DFT results

[DFT (r2SCAN)] Pt3Rh4W2 in #12: bare conduction-electron plasma energy E_p = 4.31 eV, minimum unscreened plasma energy over polarizations = 3.17 eV, −ε_1/ε_2 at 633 nm = 0.26, solar absorptance α_s (opaque) = 29 %, VLT (10 nm film) = 11 %, hyperbolic bandwidth = 0.00 eV